Computed values

PET-OMat-S (machine-learned potential) predicts that antifluorite dimagnesium germanide has a volume of the conventional unit cell (Z = 4) of 263.5 Å³ and a volume per atom of 21.96 Å³.